Q: What does r2SCAN with HSE06 band edges give for an erbium contact on silicon(110) (remark: 4f levels left out)?
A: The electron barrier height is 0.433 eV and the hole barrier height is 0.686 eV.
In experiments on Er on Si, the Schottky barrier for electrons is 0.33 eV (lightly doped n-type, diode saturation current) and the Schottky barrier for holes is 0.68 eV (p-type Si, polycrystalline metal; C-V value slightly higher, I-V).

Task: estimate the r2SCAN with HSE06 band edges result for a hafnium contact on diamond(111) (remark: this method failed its lab check).
Answer: electron barrier height 3.98 eV and hole barrier height 1.32 eV

Q: What does r2SCAN+rVV10 with HSE06 band edges give for an indium monotelluride (100)/barium molybdate (001) Schottky contact (remark: this method failed a lab check: a barrier's change between two metals on one substrate)?
A: The electron barrier height is 1.59 eV and the hole barrier height is 3.93 eV.

Task: estimate the r2SCAN+rVV10 with HSE06 band edges result for Imm2 Cu2GeTe3(121) on Pnma LaGaO3(110) (remark: this method failed a lab check: a barrier's change between two metals on one substrate).
Answer: electron barrier height 1.32 eV and hole barrier height 4.19 eV

Q: What does r2SCAN+rVV10 with HSE06 band edges give for Cmcm TiSi2(010) on Cmcm SnSe(111) (remark: this method failed a lab check: a barrier's change between two metals on one substrate)?
A: The electron barrier height is 0.0535 eV and the hole barrier height is 0.436 eV.

Task: estimate the r2SCAN+rVV10 with HSE06 band edges result for P-3m1 Zr5Te6(10-10) on R-3m NaYS2(0001) (remark: this method failed a lab check: a barrier's change between two metals on one substrate).
Answer: electron barrier height 2.41 eV and hole barrier height 0.773 eV

Q: What does r2SCAN with HSE06 band edges give for a ZrCr2 contact on N-terminated diamond(100) (remark: this method failed its lab check)?
A: The electron barrier height is 2.90 eV and the hole barrier height is 2.40 eV.

Task: estimate the r2SCAN with HSE06 band edges result for a Ti2AlC contact on aluminum nitride (0001) (remark: this method failed its lab check).
Answer: electron barrier height 3.16 eV and hole barrier height 2.45 eV

Task: estimate the r2SCAN with HSE06 band edges result for a niobium diboride contact on c-BN(001) (remark: this method failed its lab check).
Answer: electron barrier height 2.78 eV and hole barrier height 3.00 eV

Task: estimate the r2SCAN+rVV10 with HSE06 band edges result for a SrNb4O6(001)/barium oxide (100) Schottky contact (remark: this method failed a lab check: a barrier's change between two metals on one substrate).
Answer: electron barrier height 0.15 eV and hole barrier height 3.07 eV

Task: estimate the r2SCAN+rVV10 with HSE06 band edges result for a titanium diantimonide (101)/CZTS(100) Schottky contact (remark: this method failed a lab check: a barrier's change between two metals on one substrate).
Answer: electron barrier height 0.553 eV and hole barrier height 0.777 eV

Q: What does r2SCAN+rVV10 with HSE06 band edges give for P4/mmm FePd(100) on F-43m ZnS(110) (remark: this method failed a lab check: a barrier's change between two metals on one substrate)?
A: The electron barrier height is 1.30 eV and the hole barrier height is 2.10 eV.

Q: What does r2SCAN with HSE06 band edges give for an iridium contact on gallium phosphide (110) (remark: this method failed a lab check: a barrier's change between two contacts on one III–V crystal; this method failed a lab check: a barrier's change between two nitrides or other such compounds on Si or Ge)?
A: The electron barrier height is 1.24 eV and the hole barrier height is 1.00 eV.

Q: What does r2SCAN with HSE06 band edges give for a C49-TiSi2 contact on zinc sulfide (110) (remark: this method failed a lab check: a barrier's change between two contacts on one III–V crystal; this method failed a lab check: a barrier's change between two nitrides or other such compounds on Si or Ge)?
A: The electron barrier height is 1.29 eV and the hole barrier height is 2.07 eV.

Task: estimate the r2SCAN with HSE06 band edges result for a strontium contact on cadmium selenide (0001) (remark: this method failed a lab check: a barrier's change between two contacts on one III–V crystal; this method failed a lab check: a barrier's change between two nitrides or other such compounds on Si or Ge).
Answer: electron barrier height -0.51 eV and hole barrier height 1.93 eV

Q: What does r2SCAN+rVV10 with HSE06 band edges give for Al(111) on AlN(10−10) (wurtzite structure)?
A: The electron barrier height is 2.28 eV.
When Al on AlN is measured, the Schottky barrier for electrons is 1.76 eV (film).

Q: What does r2SCAN+rVV10 with HSE06 band edges give for P63/mmc La(0001) on Pnnm InS(010) (remark: this method failed a lab check: a barrier's change between two metals on one substrate)?
A: The electron barrier height is 0.57 eV and the hole barrier height is 1.31 eV.

Q: What does r2SCAN+rVV10 with HSE06 band edges give for a cobalt monoboride (210)/monoclinic alumina(100) Schottky contact (remark: this method failed a lab check: a barrier's change between two metals on one substrate)?
A: The electron barrier height is 2.96 eV and the hole barrier height is 3.68 eV.

Task: estimate the r2SCAN with HSE06 band edges result for a tantalum contact on AlGaN2(000-1) (remark: this method failed its lab check).
Answer: electron barrier height 1.44 eV and hole barrier height 2.75 eV

Task: estimate the r2SCAN+rVV10 with HSE06 band edges result for a gold(110)/tetragonal barium titanate (100) Schottky contact, coincidence cell 4 (remark: this method failed a lab check: a barrier's change between two metals on one substrate).
Answer: electron barrier height 1.37 eV and hole barrier height 1.92 eV

Task: estimate the r2SCAN+rVV10 with HSE06 band edges result for a potassium(111)/tetragonal zirconia(101) Schottky contact (remark: this method failed a lab check: a barrier's change between two metals on one substrate).
Answer: electron barrier height 0.32 eV and hole barrier height 5.37 eV

Q: What does r2SCAN with hybrid band edges give for amorphous Lu0.6Si0.4O1.7 deposited on gallium nitride (remark: a learned potential made the glass; this method failed a lab check: barrier for electrons)?
A: The conduction band offset (Lu0.6Si0.4O1.7 relative to GaN) is 2.35 eV.

Task: estimate the r2SCAN+rVV10 with HSE06 band edges result for the silver(111)/zinc gallate (001) interface.
Answer: electron barrier height 1.20 eV

Q: What does r2SCAN with HSE06 band edges give for a PdIn contact on beryllium telluride (110) (remark: this method failed a lab check: a barrier's change between two contacts on one III–V crystal; this method failed a lab check: a barrier's change between two nitrides or other such compounds on Si or Ge)?
A: The electron barrier height is 1.94 eV and the hole barrier height is 0.464 eV.

Q: What does r2SCAN with HSE06 band edges give for a strontium contact on cadmium sulfide (000-1) (remark: this method failed a lab check: a barrier's change between two contacts on one III–V crystal; this method failed a lab check: a barrier's change between two nitrides or other such compounds on Si or Ge)?
A: The electron barrier height is -0.527 eV and the hole barrier height is 2.69 eV.

Task: estimate the r2SCAN+rVV10 with HSE06 band edges result for the copper(001)/Sr-terminated strontium hafnate (101) interface.
Answer: electron barrier height 2.38 eV

Q: What does r2SCAN+rVV10 with HSE06 band edges give for monolayer zirconium nitride chloride on a tantalum(111) electrode (remark: this method failed a lab check: a barrier's change between two contacts, against spectra)?
A: The electron barrier height is -0.137 eV and the hole barrier height is 3.02 eV.

Task: estimate the r2SCAN+rVV10 with HSE06 band edges result for a δ-NbN(100)/potassium chloride (100) Schottky contact (remark: this method failed a lab check: a barrier's change between two metals on one substrate).
Answer: electron barrier height 1.24 eV and hole barrier height 5.36 eV

Task: estimate the r2SCAN with HSE06 band edges result for Pd on ZnTe(110) (remark: this method failed a lab check: a barrier's change between two contacts on one III–V crystal; this method failed a lab check: a barrier's change between two nitrides or other such compounds on Si or Ge).
Answer: electron barrier height 1.28 eV and hole barrier height 0.683 eV

Task: estimate the r2SCAN with HSE06 band edges result for Mo2N on InGaP2(001) (remark: this method failed its lab check).
Answer: electron barrier height 0.90 eV and hole barrier height 0.84 eV

Task: estimate the r2SCAN with HSE06 band edges result for Ti2In5 on Si(001) (remark: this method failed its lab check).
Answer: electron barrier height 0.43 eV and hole barrier height 0.69 eV

Task: estimate the r2SCAN with HSE06 band edges result for a tantalum contact on gallium nitride (000-1) (remark: this method failed its lab check).
Answer: electron barrier height 1.01 eV and hole barrier height 2.15 eV